First-principles data

crystal & space group & theory & result & experiment \\
\hline
LiBI4 & I-4 & DFT (r2SCAN) & high-frequency dielectric constant 3.72 & - \\
inverse spinel Mg2SnO4 & Imma & DFT (r2SCAN) & high-frequency dielectric constant 3.24; wavenumber of the lowest optical phonon at the Γ point 123 cm-1; maximum phonon frequency ω_max at Γ (with NAC) 724 cm-1 & - \\
rhombohedral Be2AlF7 & R-3 & DFT (r2SCAN) & high-frequency dielectric constant 1.74 & - \\
orthorhombic Cs3PO4 & Imm2 & DFT (r2SCAN) & high-frequency dielectric constant 2.71; wavenumber of the lowest optical phonon at the Γ point 46 cm-1; maximum phonon frequency ω_max at Γ (with NAC) 1042 cm-1 & - \\
hexagonal NaNbS2 & P6_3/mmc & DFT (r2SCAN) & high-frequency dielectric constant 10.65; wavenumber of the lowest optical phonon at the Γ point 55 cm-1; maximum phonon frequency ω_max at Γ (with NAC) 417 cm-1 & - \\
alpha-Na2S2 & P-62m & DFT (r2SCAN) & high-frequency dielectric constant 3.48; lowest optical phonon frequency 76 cm-1; maximum phonon frequency ω_max at Γ (with NAC) 478 cm-1; ν(Na) for oscillation in unison with its own images 166 cm-1 & - \\
elpasolite-type K2NaGaF6 & - & DFT (r2SCAN) & high-frequency dielectric constant 2.02 & - \\
hexagonal BeF2 & P6_3mc & DFT (r2SCAN) & high-frequency dielectric constant 1.55 & - \\
cubic ordered In0.25Al0.75As & P-43m & DFT (r2SCAN) & high-frequency dielectric constant 8.95 & - \\
hexagonal Ba4OBr3Cl3 & P6_3mc & DFT (r2SCAN) & high-frequency dielectric constant 3.18 & - \\
CaZrF6 & P21/m & DFT (r2SCAN) & high-frequency dielectric constant 2.52; wavenumber of the lowest optical phonon at the Γ point 120 cm-1; maximum phonon frequency ω_max at Γ (with NAC) 629 cm-1; mean infrared-active phonon frequency 211 cm-1 & - \\
orthorhombic PbBiO2Cl & Cmcm & DFT (r2SCAN) & high-frequency dielectric constant 5.21; lowest optical phonon frequency 68 cm-1; maximum phonon frequency ω_max at Γ (with NAC) 561 cm-1 & - \\
tetragonal Li2B4O7 & I4_1cd & DFT (r2SCAN) & high-frequency dielectric constant 2.56 & - \\
monoclinic NaHP2O6 & Cc & DFT (r2SCAN) & high-frequency dielectric constant 2.17; wavenumber of the lowest optical phonon at the Γ point -333 cm-1; maximum phonon frequency ω_max at Γ (with NAC) 1672 cm-1 & - \\
RbBr3 & R-3m & DFT (r2SCAN) & high-frequency dielectric constant 3.73 & - \\
hexagonal CsLuO2 & P6_3/mmc & DFT (r2SCAN) & high-frequency dielectric constant 3.93; wavenumber of the lowest optical phonon at the Γ point 35 cm-1; maximum phonon frequency ω_max at Γ (with NAC) 485 cm-1 & - \\
trigonal WS2 & P31m & DFT (r2SCAN) & high-frequency dielectric constant 17.98 & WS2 (3R, R3m): electronic permittivity 6.8 (along c, 77 K, derived from reflectance at 0.83 um, liquid-nitrogen temperature) \\
NaZnP & P63/mmc & DFT (r2SCAN) & high-frequency dielectric constant 7.89; lowest optical phonon frequency 65 cm-1; maximum phonon frequency ω_max at Γ (with NAC) 391 cm-1; ν(Na) for oscillation in unison with its own images 146 cm-1 & - \\
monoclinic Ra2LaI4Br3 & P2_1 & DFT (r2SCAN) & high-frequency dielectric constant 4.04 & - \\
trigonal Li2ZrF6 & P-31m & DFT (r2SCAN) & high-frequency dielectric constant 2.27; lowest optical phonon frequency 165 cm-1; maximum phonon frequency ω_max at Γ (with NAC) 634 cm-1; 1/ε_∞ − 1/ε_0 0.331 & - \\
LiRaF3 & Pm-3m & DFT (r2SCAN) & high-frequency dielectric constant 2.55; wavenumber of the lowest optical phonon at the Γ point 134 cm-1; maximum phonon frequency ω_max at Γ (with NAC) 467 cm-1 & - \\
tetragonal Be2B3P7O24 & P-4 & DFT (r2SCAN) & high-frequency dielectric constant 2.14 & - \\
monoclinic HgTiO3 & C2/m & DFT (r2SCAN) & high-frequency dielectric constant 5.73 & - \\
Li6Zr4S11 & C2/m & DFT (r2SCAN) & high-frequency dielectric constant 6.91; wavenumber of the lowest optical phonon at the Γ point 39 cm-1; maximum phonon frequency ω_max at Γ (with NAC) 426 cm-1; mean infrared-active phonon frequency 136 cm-1 & - \\
monoclinic CsBa2GeS4Cl & P2_1/c & DFT (r2SCAN) & high-frequency dielectric constant 4.16 & - \\
trigonal Cs2GeF6 & P-3m1 & DFT (r2SCAN) & high-frequency dielectric constant 2.18; wavenumber of the lowest optical phonon at the Γ point 56 cm-1; maximum phonon frequency ω_max at Γ (with NAC) 622 cm-1 & - \\
rhombohedral PI3 & R-3 & DFT (r2SCAN) & high-frequency dielectric constant 5.43 & - \\
β-ZnMoO4 & - & DFT (r2SCAN) & high-frequency dielectric constant 5.50 & - \\
monoclinic CaMgZr2N4 & P2/m & DFT (r2SCAN) & high-frequency dielectric constant 8.13; wavenumber of the lowest optical phonon at the Γ point 113 cm-1; maximum phonon frequency ω_max at Γ (with NAC) 664 cm-1; lowest IR-active phonon frequency 113 cm-1; static birefringence 3.99 & - \\
hexagonal ordered ZrBr1.5Cl1.5 & P-62m & DFT (r2SCAN) & high-frequency dielectric constant 8.50 & - \\
hexagonal Cs2KP & P6_3/mmc & DFT (r2SCAN) & high-frequency dielectric constant 6.60 & - \\
K2SnBr6 & P21/c & DFT (r2SCAN) & high-frequency dielectric constant 3.36 & - \\